Computed values

Al2S3 (R-3c) was studied in CHGNet 0.3.0 (machine-learned potential), where its unit cell volume (hexagonal axes) equals 521.7 Å³, its number of atoms in the cell equals 30 and its volume per atom equals 17.39 Å³. hexagonal magnesium tin nitride (P-6m2, #187) was studied in PET-OMat-S (machine-learned potential), where its cell volume V equals 53.31 Å³ and its number of atoms in the cell equals 4. Within GGA-PBEsol, rhombohedral indium gallium arsenide InGa4As5 (R3m, #160) is found to have a cell volume (hexagonal axes) of 712.4 Å³ and a number of formula units Z of 3. Within GGA-PBE, monoclinic BaKB5O9 (P2_1/c, #14) is found to have a unit-cell volume (Z = 4) of 832.0 Å³. Sc3NTe3 (P-62m) was studied in GGA-PBEsol, where its cell volume V equals 165.3 Å³, its number of formula units Z equals 1 and its volume per atom equals 23.61 Å³. rutile tin(IV) oxide was studied in GGA-PBE, where its conventional cell volume equals 74.98 Å³ and its number of atoms in the cell equals 6. Within GGA-PBEsol, trigonal GeSi3O8 (P312, #149) is found to have a conventional cell volume of 391.8 Å³, a number of atoms in the cell of 24 and a volume per atom of 16.32 Å³. Pb4Sb5AsO18Br2 (P3) was studied in HSE06+D3, where its conventional cell volume (30 atoms) equals 484.2 Å³. Within r²SCAN, monoclinic barium magnesium sulfide Ba5MgS6 (C2/m, #12) is found to have a cell volume V of 733.0 Å³ and a number of formula units Z of 2. Within N12, rhombohedral Hg6CdSe5Te2 (R3m, #160) is found to have a cell volume (hexagonal axes, 42 atoms) of 1305 Å³. trigonal MgSrS2O8 (P-3m1, #164) was studied in HSE, where its unit cell volume (12 atoms) equals 159.4 Å³. tetragonal tristrontium dibismuthide (I-42d, #122) was studied in r2SCAN+rVV10, where its volume of the unit cell (Z = 16) equals 3153 Å³. monoclinic potassium yttrium bismuth telluride K2YBiTe4 (P2/m, #10) was studied in r2SCAN+rVV10, where its volume of the unit cell equals 285.8 Å³ and its number of atoms in the cell equals 8. AlSb (F-43m) was studied in GGA-PBEsol, where its unit cell volume equals 233.4 Å³ and its number of atoms in the cell equals 8. zinc-blende copper monobromide was studied in GGA-PBE, where its cell volume equals 187.4 Å³ and its number of formula units Z equals 4. orthorhombic Ga2CuAsSe2 (Cmc2_1, #36) was studied in GGA-PBEsol, where its unit cell volume (24 atoms) equals 532.7 Å³ and its volume per atom equals 22.19 Å³.